Calculated properties

## Ti8Bi (I4/mmm)
r2SCAN results
Bader partial charge averaged over Ti sites: 0.21 e
Bader partial charge averaged over Bi sites: -1.49 e

## V14MoRh (#123)
r2SCAN results
Poisson ratio (ν): 0.39
density ρ: 7.08 g cm⁻³
bulk modulus under hydrostatic loading: 195 GPa